Calculated properties

## ordered Cs1.5KLi0.5Sb (R-3m, #166)
PBEsol results
elastic Debye temperature θD: 132.8 K

## lutetium scandium zinc silicide Lu5ScZn5Si (Cmm2, #35)
MACE-MPA-0 (machine-learned potential) results
volume: 20.5 A^3/atom